Simulation summary

GGA-PBEsol run on CaMnFeP₂ (calcium manganese iron phosphide) in No. 119 (remark: doubtful) finished: magnetic moment per formula unit = 0.5 μB
r²SCAN run on AlRhO₃ (aluminum rhodium oxide) in No. 148 finished: magnetic moment per formula unit = 0.00 μB